Calculated properties

| Crystal | Symmetry | Method | Result |
|---|---|---|---|
| CsFe2F6 | Fd-3m | r2SCAN | unit-cell volume (72 atoms) 1151 Å³ |
| HfGeSi2O8 | P2/m | PBE | volume of the unit cell (12 atoms) 115.1 Å³; volume per atom 9.588 Å³ |
| Ti2SnO6 | P-31m | PBEsol | unit cell volume 96.52 Å³; number of formula units Z 1; volume per atom 10.72 Å³ |
| TaRu2Ag | Fm-3m | PBE | unit cell volume (Z = 4) 250.6 Å³ |
| Mg2Cd3STe4 | Imm2 | PET-MAD-S 1.6 (machine-learned potential) | cell volume V 643.6 Å³; number of formula units Z 2 |
| FeAsO4 | Imma | r²SCAN+U | cell volume (72 atoms) 960.5 Å³; volume per atom 13.34 Å³ |
| Ca2La2O5 | Cmce | HSE06 | volume of the unit cell 530.6 Å³; number of atoms in the cell 36 |
| InGaAl4N6 | Cm | vdW-DF3-opt2 | cell volume (24 atoms) 276.3 Å³ |
| ordered W0.5Mo0.5Cl3 | C2/c | r²SCAN+rVV10 | volume of the unit cell 697.9 Å³; number of atoms in the cell 32 |
| Hf4Nb4Mo | I4/mmm | PET-OMat-S (machine-learned potential) | unit cell volume (18 atoms) 354.8 Å³; volume per atom 19.71 Å³ |
| ThOs4As10P2 | C2/m | PBEsol | conventional cell volume 602.1 Å³; number of atoms in the cell 34 |
| Li2Pr2Cr3O10 | C2/m | PBE+U | cell volume (Z = 2) 378.4 Å³ |
| UHg2 | P6/mmm | PBEsol | cell volume V (Z = 1) 65.62 Å³ |
| K6TcAs4 | P63mc | r²SCAN+rVV10 | unit cell volume 722.3 Å³; number of atoms in the cell 22; volume per atom 32.83 Å³ |
| Hf2NiPt | P21/m | r2SCAN | unit cell volume (Z = 2) 139.1 Å³ |
| Cr5NbC6 | Pmmm | PET-OMat-S (machine-learned potential) | unit cell volume (12 atoms) 108.9 Å³ |
| ZrTiMoPd | P4mm | r2SCAN | unit-cell volume (Z = 1) 68.48 Å³; volume per atom 17.12 Å³ |
| (H3O)GeCl3 | R3 | r²SCAN+D4 | unit cell volume (hexagonal axes) 469.9 Å³; number of atoms in the cell 24; volume per atom 19.58 Å³ |
| CoNi2Si6 | P-3m1 | SevenNet-l3i5 (machine-learned potential) | unit cell volume 118.0 Å³; number of formula units Z 1 |
| In4Ga2As3Sb3 | Amm2 | PBEsol | cell volume V (Z = 2) 574.5 Å³; volume per atom 23.94 Å³ |
| Ca2Si2P3Br3 | Cm | PBEsol | cell volume (20 atoms) 492.6 Å³ |
| RuCuAl4 | I422 | PBEsol | unit cell volume 180.5 Å³; number of atoms in the cell 12 |
| HfZr4Zn5 | P4/mmm | HSE06 | unit cell volume 183.9 Å³; number of formula units Z 1; volume per atom 18.39 Å³ |
| W | - | PBE | unit-cell volume 32.30 Å³; number of atoms in the cell 2 |
| La2TiNbGe2 | P-4m2 | PET-OMat-S (machine-learned potential) | cell volume (Z = 1) 145.1 Å³; volume per atom 24.18 Å³ |
| Cu2AlCrO4 | R-3m | r²SCAN+U | cell volume V (hexagonal axes) 248.9 Å³; number of formula units Z 3; volume per atom 10.37 Å³ |
| Sc2Zr2CoNiZn2 | I4mm | HSE06 | volume of the conventional unit cell (Z = 2) 274.7 Å³ |
| Mo8Co | I4/mmm | PBEsol | cell volume V (Z = 2) 267.9 Å³ |
| SnPbSi14 | P-42m | GFN1-xTB (tight binding) | unit cell volume (Z = 1) 375.8 Å³ |
| Cr12GaSn2 | I4/m | r2SCAN | conventional cell volume 377.9 Å³; number of formula units Z 2 |
| AgTcF7 | P1 | r²SCAN+rVV10 | unit-cell volume (9 atoms) 110.8 Å³ |
| Rb2TeBr5Cl | I4mm | LDA | unit-cell volume (18 atoms) 553.3 Å³ |